DFT results

Li3NbS4 (space group P-43m); PET-OMat-S (machine-learned potential); conventional cell volume: 225.6 Å³; number of formula units Z: 1